{"compound": "O₂SnF₅", "space_group": "C2, No. 5", "method": "r2SCAN+rVV10 and HSE06", "elastic modulus c46 [GPa]": -0.1}
{"compound": "ZnCu₂GeTe₃S", "space_group": "Cm, No. 8", "method": "r2SCAN+rVV10", "elastic modulus c46 [GPa]": -0.5}
{"compound": "Fe4ZnAl5", "space_group": "Pmmm", "method": "r²SCAN", "elastic modulus c44 [GPa]": 104, "elastic modulus c55 [GPa]": 89.9, "elastic modulus c66 [GPa]": 87.3}
{"compound": "Sc₂ZnGeO₆", "space_group": "R3, No. 146", "method": "r²SCAN", "elastic modulus c11 [GPa]": 307, "elastic modulus c12 [GPa]": 152, "elastic modulus c13 [GPa]": 80.4, "elastic modulus c33 [GPa]": 206, "elastic modulus c44 [GPa]": 61.8, "elastic modulus c14 [GPa]": 18.0}